Simulation summary

PBEsol gives Al4NP2As (#25) a volume of the unit cell of 142.5 Å³, a number of atoms in the cell of 8 and a volume per atom of 17.81 Å³.